Calculated properties

[PBEsol+DMFT] Al2Ni (P21/m, no. 11): electronic specific heat coefficient = 4.029 mJ/(mol K²)
[r2SCAN+rVV10] As34S34Se32 glass (remark: a learned potential made the glass): lattice vibrational entropy at 300 K = 4.56 k_B per atom, zero-point vibrational energy (ZPVE) = 32.1 meV per atom